Computed values

r²SCAN run on O8RuSnSr4 in P4/mmm finished: modulus of rigidity (G) = 72 GPa, elastic modulus = 183 GPa
r²SCAN run on Hf3N5Sr2 in R-3m finished: modulus of rigidity (G) = 133 GPa, elastic modulus = 321 GPa